{"compound": "chalcopyrite GaAlN2", "system": "(001)-plane biaxial strain: -2.25%", "method": "DFT-PBEsol", "lowest Γ-point phonon frequency excluding acoustic modes (imaginary reported as negative) [cm-1]": 208.5, "average lattice thermal conductivity at 300 K [W m-1 K-1]": 104.8, "κph(300 K) perpendicular to the c axis [W m-1 K-1]": 100.5, "lattice thermal conductivity κL along c at 300 K [W m-1 K-1]": 113.2, "orientation-averaged phonon thermal conductivity at 300 K for isotopically pure material [W m-1 K-1]": 110.8}
{"compound": "film of Nb(110) on rock salt-structured NbC(110)", "method": "r2SCAN+rVV10", "remark": "this method failed its lab check", "work of separation W_sep [J/m^2]": 4.95, "adhesion energy Wad (capped at twice the metal's surface energy) [J/m^2]": 4.95, "θc [°]": 5}
{"compound": "In7AlP8", "space_group": "#216", "system": "Mg substituting for Al", "method": "r2SCAN+rVV10 with HSE06 band edges", "acceptor level (-/0) above Ev [eV]": 0.06, "acceptor level (-/0) below Ec [eV]": 1.64}
{"compound": "La2AuZn4Al3", "space_group": "#115", "method": "DFT-r2SCAN", "average volume per atom [A^3/atom]": 20.1}